DFT results

HSE06 gives KAg3TiSe4 in P-43m (remark: doubtful: it includes the strain energy of another functional's geometry) a formation energy per atom of -0.83 eV/atom.